Computed values

Q: What does BEEF-vdW give for Fe6MnPdB4 in Amm2, No. 38 (remark: another spin order may be lower)?
A: The net magnetic moment is 13.98 μB per formula unit.